Calculations on LiSrN (space group P42/mmc) with HSE06 with spin-orbit coupling yield a difference between the minimum direct gap and the fundamental gap (HSE06+SOC) of 0.59 eV.